r2SCAN predicts that tetragonal ScZr2Ge2 (P4/mbm) has an unsigned quadrupole coupling constant (QCC) of Zr of 15.0 MHz, a highest ν_NQR(Zr) of 4.46 MHz, a zz component of the Ge electric-field-gradient tensor in its principal axis system of 7.20 ×10²¹ V/m², a (V_xx − V_yy)/V_zz at the Ge site of 0.08, an unsigned quadrupole coupling constant (QCC) of Ge of 34.1 MHz and a highest ν_NQR(Ge) of 5.68 MHz.

r2SCAN gives tetragonal Sr2Ti2SbAsOF2 (I4mm) an unsigned quadrupole coupling constant (QCC) of Sb of 128 MHz, a highest ν_NQR(Sb) of 38.3 MHz, a zz component of the As electric-field-gradient tensor in its principal axis system of -2.58 ×10²¹ V/m², a (V_xx − V_yy)/V_zz at the As site of 0.00, an unsigned quadrupole coupling constant (QCC) of As of 19.4 MHz and a highest ν_NQR(As) of 9.68 MHz.

r2SCAN gives tetragonal CaNiIrSi2 (I-4m2) an unsigned quadrupole coupling constant (QCC) of Ni of 10.6 MHz, a highest ν_NQR(Ni) of 5.30 MHz and a zz component of the Si electric-field-gradient tensor in its principal axis system of -1.83 ×10²¹ V/m².

r2SCAN gives orthorhombic ScZrCu6 (Pmm2) an unsigned quadrupole coupling constant (QCC) of Zr of 17.8 MHz and a highest ν_NQR(Zr) of 5.23 MHz.